First-principles data

compound	space group	system	theory	result
Mo2Mn3Si	P63/mmc	-	r²SCAN	V_zz at the Mo nucleus -5.28 ×10²¹ V/m²; Mo-site field-gradient asymmetry parameter 0.20; magnitude of e²qQ/h at the Mo site 2.81 MHz; highest NQR transition frequency for Mo 0.836 MHz; V_zz at the Mn nucleus -2.43 ×10²¹ V/m²; Mn-site field-gradient asymmetry parameter 0.49
MgScTiCSn	Pmmm	+2.25% uniaxial strain along [010]	SOGGA	volume per atom 16.7 Å^3/atom